Computed values

- diamond-cubic Ge (space group Fd-3m), As on Ge's site next to Sb on Ge's site: hybrid DFT (HSE06) metastable E(+2/+1) - E_VBM 0.52 eV, metastable E_CBM - E(+2/+1) 0.23 eV, metastable E(+1/0) - E_VBM 0.40 eV, metastable E_CBM - E(+1/0) 0.35 eV
- strontium palladium oxide (Sr4Pd4O11) (space group Pm, #6): DFT (r2SCAN) G 53.4 GPa, Young's modulus 141 GPa, lateral contraction ratio ν 0.33, D_calc 6.38 g/cc, bulk modulus (K) 134 GPa, universal anisotropy factor AU 0.46
- CMo2Si2Y (space group P4/mmm, #123): DFT (r2SCAN) imaginary part of the interband dielectric function at 3 eV 16, imaginary part of the interband dielectric function at 5 eV 10
- cadmium zinc selenide (Cd3ZnSe4) (space group P-4m2, #115): DD-RSH-CAM calculated direct band gap 2.079 eV
- layered perovskite K2La2O10Ti3: DFT (r2SCAN) dNN(Ti–O) 1.74 angstrom, dNN(La–O) 2.55 angstrom, dNN(K–O) 2.75 angstrom
- Fm-3m TiN(100) on Fm-3m K2PdCl6(100): r2SCAN+rVV10 shortest interatomic distance across the interface 2.40 angstrom, interfacial dipole -2.12 eV
- Li4NiO6Sb (space group C2, #5): r2SCAN+U average on-site plus induced spin moment μs per Ni 1 μB
- ZnTaO3 (space group P-1), holes: r2SCAN + SOC maximum S²σ/τ at 300 K 11 ×10¹⁰ W/(m K² s), maximum S²σ/τ at 600 K 24 ×10¹⁰ W/(m K² s), maximum S²σ/τ at 900 K 39 ×10¹⁰ W/(m K² s)
- cesium gallium selenide (CsGaSe3) (space group P21/c, #14), cesium vacancy (V_Cs), under the most favorable growth conditions for the defect: r2SCAN+rVV10 with HSE06 band edges (remark: further charges may be stable) defect formation enthalpy with the Fermi energy at midgap 0.25 eV
- CsTlSnF6 (space group P312): DFT (r2SCAN) (remark: doubtful) effective mass of electrons 1.08 m_e
- Sc-Ni-Rh compound Sc6Ni5Rh (space group Cmmm, #65): DFT (r2SCAN) real relative permittivity (n² − k²) at 633 nm -1.6, imaginary part of the dielectric function at 633 nm 6.9
- Sr2Mg3Pt2 (space group C2/m): DFT (r2SCAN) elastic tensor component C11 69.6 GPa, elastic tensor component C12 34.4 GPa, elastic tensor component C13 30.2 GPa, elastic tensor component C22 87.7 GPa, elastic tensor component C23 45.8 GPa, elastic tensor component C33 78.8 GPa